compound	space group	method	remark	magnetic moment [μB per formula unit]
Mg5TiAl2	C222	r2SCAN	another spin order may be lower	1.97